Simulation summary

compound, symmetry, case, functional, net magnetization [μB/atom]
NaNb₄C₃As₂, R3̄m, -, r2SCAN, 0.00
Ni9ZnBi2, P4/mmm, on the lattice of Ni9ZnSb2, PBEsol, 0.04
Li₇Mn₄As₆, Pmm2, -, r2SCAN, 1.00
YCo₂NiB, P4/mmm, -, r2SCAN, 0.00
Y2GaP, Cmcm, -, r2SCAN, 0.00
CdZn₃Se₄, P4̄3m, -, HSE06, 0.00
Gd₇Ti₈O₂₆, P1, -, r2SCAN+U, 0.20
C₈H₂Mn₂O₆, R3̄, -, r2SCAN+rVV10, 0.00